According to DFT-HSE06, copper at the silicon position (CuSi) in amorphous O-La-Si (18.2 at.% La and 18.2 at.% Si, balance O) (remark: this method failed its lab check; a learned potential made the glass) has a standard deviation over sites of the transition level above valence band (-1/-2) of 0.34 eV and a standard deviation over sites of the transition level above valence band (-2/-3) of 0.26 eV.